Computed values

* AgZn2BO4 in I-42m: r²SCAN energy above hull (E_hull) 45 meV/atom, atomisation energy per atom 4.56 eV atom⁻¹, ρ 6.27 g/cm³
* PaBr3 in P-1: r2SCAN+rVV10 energy above hull (E_hull) 84 meV/atom, atomisation energy per atom 4.38 eV atom⁻¹, ρ 5.74 g/cm³, formation enthalpy with spin-orbit coupling -1.538 eV atom⁻¹
* C24H26N6O4 in P-1: r2SCAN+rVV10 energy above hull (E_hull) 181 meV/atom, atomisation energy per atom 4.95 eV atom⁻¹, ρ 1.49 g/cm³
* Rb3TaTe4 in I-43m: r2SCAN+rVV10 energy above hull (E_hull) 42 meV/atom, atomisation energy per atom 3.54 eV atom⁻¹, ρ 4.73 g/cm³, formation enthalpy with spin-orbit coupling -0.934 eV atom⁻¹
* Na3LiCoTeO6 in C2: r2SCAN+U energy above hull (E_hull) 0.0 meV/atom, ρ 4.56 g/cm³, formation enthalpy with spin-orbit coupling -1.757 eV atom⁻¹
* SrFePuN3 in P2_1/m: r²SCAN energy above hull (E_hull) 38 meV/atom, atomisation energy per atom 4.93 eV atom⁻¹, ρ 7.45 g/cm³, formation enthalpy with spin-orbit coupling -0.952 eV atom⁻¹
* TiHSeCl in R3m: r2SCAN+rVV10 energy above hull (E_hull) 21 meV/atom, atomisation energy per atom 4.04 eV atom⁻¹, ρ 4.31 g/cm³
* Na2RhF5 in Cmcm: r²SCAN energy above hull (E_hull) 59 meV/atom, atomisation energy per atom 3.89 eV atom⁻¹, ρ 3.35 g/cm³
* C10H18F6N4Si in P2_1/c: r2SCAN+rVV10 energy above hull (E_hull) 163 meV/atom, atomisation energy per atom 4.53 eV atom⁻¹, ρ 1.71 g/cm³
* CaMo2O(PO4)2 in Pnma: r2SCAN+U energy above hull (E_hull) 0.0 meV/atom, ρ 4.05 g/cm³
* RbAgCu2I4 in I222: r2SCAN+rVV10 energy above hull (E_hull) 71 meV/atom, atomisation energy per atom 2.79 eV atom⁻¹, ρ 4.93 g/cm³, formation enthalpy with spin-orbit coupling -0.514 eV atom⁻¹
* FrRhF6 in R-3: r²SCAN energy above hull (E_hull) 0.0 meV/atom, ρ 5.00 g/cm³, formation enthalpy with spin-orbit coupling -2.068 eV atom⁻¹
* Nb3SeI3Cl4 in P3m1: r2SCAN+rVV10 energy above hull (E_hull) 37 meV/atom, atomisation energy per atom 4.17 eV atom⁻¹, ρ 4.99 g/cm³, formation enthalpy with spin-orbit coupling -1.200 eV atom⁻¹
* juangodoyite Na2Cu(CO3)2 in P2_1/c: r2SCAN+U energy above hull (E_hull) 0.0 meV/atom, ρ 3.01 g/cm³ [lab value: density = 2.984 g/cm³ (juangodoyite, powder, calculated from X-ray cell)]
* Ra2ScPaO6 in Fm-3m: r²SCAN energy above hull (E_hull) 0.0 meV/atom, atomisation energy per atom 6.63 eV atom⁻¹, ρ 8.49 g/cm³, formation enthalpy with spin-orbit coupling -3.599 eV atom⁻¹
* NdNpO2I2 in P4mm: r2SCAN+rVV10 (remark: 4f levels left out) energy above hull (E_hull) 27 meV/atom, ρ 7.37 g/cm³, net non-4f magnetic moment 0.00 μB per formula unit